## IrNi7Si8 [Cm]
PBEsol results
unit cell volume: 389.2 Å³
number of atoms in the cell: 32

## delafossite silver aluminium oxide [R-3m]
PBEsol+D3(BJ) results
cell volume V (hexagonal axes): 128.7 Å³
number of formula units Z: 3
volume per atom: 10.72 Å³

## TiNbCr4 [F-43m]
HSE06 results
unit cell volume (Z = 4): 317.2 Å³

## HfO6Zr2 [Immm]
MACE-MPA-0 (machine-learned potential) results
cell volume V (Z = 2): 202.6 Å³

## Al8HfIrTi [I4/mmm]
PBEsol results
unit-cell volume (44 atoms): 718.6 Å³
volume per atom: 16.33 Å³

## CrIn2Mo5S6 [Pm]
r2SCAN+rVV10 results
unit cell volume (14 atoms): 275.5 Å³

## Cd3S2Te [I-4m2]
HSE06 results
unit cell volume (12 atoms): 342.0 Å³

## BaH3NaPd [P63/mmc]
PBE results
unit cell volume: 199.1 Å³
number of formula units Z: 2

## AlGeMg6 [P4/mmm]
OFR2 results
unit cell volume (8 atoms): 157.8 Å³

## BiGaO [R-3m]
rev-vdW-DF2 results
unit cell volume (hexagonal axes, Z = 6): 332.3 Å³

## CeNi2Sn2 [P4/nmm]
r2SCAN results
conventional cell volume: 198.6 Å³
number of formula units Z: 2
volume per atom: 19.86 Å³

## CdS2TeZn2 [P3m1]
r2SCAN results
volume of the conventional unit cell (6 atoms): 146.7 Å³

## O9Si2V2 [Cm]
r2SCAN results
conventional cell volume: 485.9 Å³
number of formula units Z: 2
volume per atom: 18.69 Å³

## Ag2NiO2Se2Sr2 [I4/mmm]
PBEsol results
unit-cell volume: 312.5 Å³
number of formula units Z: 2

## V2CSi [R-3m]
PET-OMat-S (machine-learned potential) results
volume of the unit cell (hexagonal axes, 12 atoms): 138.9 Å³

## Ag3Se4V [P-43m]
AM05+U results
unit cell volume: 226.8 Å³
number of atoms in the cell: 8

## Mg2Te3Zn [P-3m1]
PET-OMat-S (machine-learned potential) results
unit-cell volume (6 atoms): 155.6 Å³
volume per atom: 25.93 Å³

## CH7Al3O [P-1]
rVV10 results
unit cell volume: 333.0 Å³
number of atoms in the cell: 24

## Ag2AlBa4Zn [Pmm2]
PET-OMat-S (machine-learned potential) results
unit-cell volume: 297.6 Å³
number of formula units Z: 1

## S2W3 [I4/mmm]
r2SCAN+rVV10 results
cell volume: 165.7 Å³
number of formula units Z: 2

## ε-InSe [P-6m2]
rev-vdW-DF2 results
volume of the unit cell (Z = 4): 239.0 Å³

## As2Ga3InPSb [Pm]
PBEsol results
unit-cell volume: 198.8 Å³
number of formula units Z: 1
volume per atom: 24.85 Å³

## AgCl5Se [C2/c]
r2SCAN+rVV10 results
cell volume V: 740.3 Å³
number of formula units Z: 4
volume per atom: 26.44 Å³

## AsCu4P3Zn4 [P-43m]
LDA results
cell volume: 173.8 Å³
number of formula units Z: 1
volume per atom: 14.49 Å³